HSE06 hybrid DFT run on cubic aluminum antimonide, vacant aluminum site (Va_Al) (remark: further charges may be stable) finished: E(+/-) - E_VBM = 0.35 eV, E_CBM - E(+/-) = 1.41 eV, E(-/2-) - E_VBM = 0.84 eV, E_CBM - E(-/2-) = 0.93 eV, E(2-/3-) - E_VBM = 1.14 eV, E_CBM - E(2-/3-) = 0.63 eV
HSE06 hybrid DFT run on scheelite-type lanthanum arsenate, arsenic self-interstitial (As_i) finished: E(+/-) - E_VBM = 3.90 eV, E_CBM - E(+/-) = 2.38 eV, E(-/3-) - E_VBM = 4.72 eV, E_CBM - E(-/3-) = 1.56 eV
r²SCAN+rVV10 with HSE06 band edges run on InSiTe3 (P-31m, trigonal), substitutional fluorine impurity at the tellurium site (F_Te) (remark: further charges may be stable) finished: E(+/0) - E_VBM = 0.94 eV, E_CBM - E(+/0) = 0.02 eV
HSE06 hybrid DFT run on ZnWO3F2 (Cmcm), O on F's site finished: E(+/0) - E_VBM = 0.51 eV, E_CBM - E(+/0) = 4.53 eV, E(0/-) - E_VBM = 1.92 eV, E_CBM - E(0/-) = 3.12 eV
r²SCAN with HSE06 band edges run on BaCu6Ge2S8 (Pbcm), S vacancy, site 4d at 0.42 0.77 0.25 (remark: further charges may be stable) finished: E(0/2-) - E_VBM = 1.83 eV, E_CBM - E(0/2-) = 0.26 eV
PBE0 run on α-quartz silicon dioxide, substitutional sulfur impurity at the oxygen site complexed with an oxygen self-interstitial (S_O–O_i) (remark: S_O–O_i(+2) has rearranged away from the named sites; the host may rearrange around S_O–O_i(+2)) finished: E(2+/+) - E_VBM = 1.28 eV
r²SCAN with HSE06 band edges run on PdLi2O2 (Immm, orthorhombic), lithium-on-palladium antisite (Li_Pd) (remark: further charges may be stable) finished: E(0/-) - E_VBM = 0.85 eV, E_CBM - E(0/-) = 2.35 eV
HSE06 hybrid DFT run on Pt3Rb2S4 (Fmmm, orthorhombic), substitutional phosphorus impurity at the sulfur site (P_S) finished: E(+/0) - E_VBM = 0.16 eV, E_CBM - E(+/0) = 2.20 eV, E(0/-) - E_VBM = 0.78 eV, E_CBM - E(0/-) = 1.59 eV
r2SCAN meta-GGA run on monoclinic ZrO2 (P21/c), Ge on Zr's site next to a vacancy of Zr (remark: Ge_Zr–v_Zr(-4) may not be converged; Ge_Zr–v_Zr(-6) may not be converged) finished: E(4-/6-) - E_VBM = 3.63 eV
r²SCAN with HSE06 band edges run on K2CdSe2O6 (R-3m, rhombohedral), cadmium-on-potassium antisite (Cd_K) finished: E(+/0) - E_VBM = 3.13 eV, E_CBM - E(+/0) = 2.33 eV, E(0/-) - E_VBM = 3.53 eV, E_CBM - E(0/-) = 1.94 eV, E(-/3-) - E_VBM = 4.94 eV, E_CBM - E(-/3-) = 0.53 eV
r²SCAN+rVV10 with HSE06 band edges run on Cd3Mg2TeS4 (I-4m2, tetragonal), substitutional iron impurity at the magnesium site (Fe_Mg) finished: E(+/0) - E_VBM = 0.29 eV, E_CBM - E(+/0) = 1.48 eV
HSE06 hybrid DFT run on sulvanite-type Cu3TaS4, Tb on Cu's site (remark: 4f levels left out) finished: E(2+/+) - E_VBM = 1.09 eV, E_CBM - E(2+/+) = 1.83 eV, E(+/0) - E_VBM = 2.08 eV, E_CBM - E(+/0) = 0.84 eV, E(0/-) - E_VBM = 2.65 eV, E_CBM - E(0/-) = 0.27 eV